Simulation summary

With MS2, we obtain for rock-salt HfN a cell volume of 90.92 Å³ and a number of formula units Z of 4.

With r2SCAN+U, we obtain for orthorhombic CoRuO₄ in Cmmm, no. 65 a cell volume of 114.4 Å³ and a number of atoms in the cell of 12.

With r2SCANh, we obtain for bixbyite In₂O₃ a cell volume (80 atoms) of 1038 Å³.

With DFT-LDA, we obtain for cubic RuRhAgCu in F4̄3m, no. 216 (remark: doubtful) a cell volume of 215.7 Å³, a number of atoms in the cell of 16 and a volume per atom of 13.48 Å³.

Calculations on tetragonal Si₂GeC in P4̄m2, no. 115 with PET-OMat-S (machine-learned potential) yield a cell volume of 61.38 Å³, a number of formula units Z of 1 and a volume per atom of 15.34 Å³.

Calculations on tetragonal GaAl₄N₂As₃ in I4̄m2, no. 119 with DFT (PBEsol) yield a cell volume of 335.5 Å³ and a number of atoms in the cell of 20.

Calculations on orthorhombic KAgH₂O₂ in Amm2, no. 38 with DFT (PBE) yield a cell volume (12 atoms) of 164.4 Å³.

With DFT (r2SCAN), we obtain for Na2TaNbN4 in P2/m a cell volume of 95.20 Å³, a number of formula units Z of 1 and a volume per atom of 11.90 Å³.

With PET-MAD-S 1.6 (machine-learned potential), we obtain for monoclinic La₂AgZn in Pm, no. 6 (remark: doubtful: it relaxed to a cell whose proportions differ from the given one's by over 8%) a cell volume of 111.2 Å³ and a number of formula units Z of 1.

Calculations on tetragonal ZnPbP₂ in P4̄m2, no. 115 with PET-MAD-S 1.6 (machine-learned potential) yield a cell volume (Z = 1) of 96.10 Å³.

With MACE-MPA-0 (machine-learned potential), we obtain for cubic HfOs in Pm3̄m, no. 221 a cell volume (2 atoms) of 34.47 Å³.

With optB86b-vdW, we obtain for cubic perovskite BaZrO₃ a cell volume (5 atoms) of 74.22 Å³ and a volume per atom of 14.84 Å³.

With DFT (r2SCAN), we obtain for Nb2V3W3 in Cmmm a cell volume (16 atoms) of 247.0 Å³.

Calculations on cubic LaOF in F4̄3m, no. 216 with DFT (r2SCAN) yield a cell volume of 189.5 Å³ and a number of atoms in the cell of 12.

With DFT (r2SCAN), we obtain for orthorhombic Ge₃SiO₈ in Pmmm, no. 47 a cell volume (12 atoms) of 107.1 Å³ and a volume per atom of 8.924 Å³.

With r2SCAN+rVV10, we obtain for orthorhombic BaNd₂S₄ in Pnma, no. 62 a cell volume of 748.2 Å³, a number of atoms in the cell of 28 and a volume per atom of 26.72 Å³.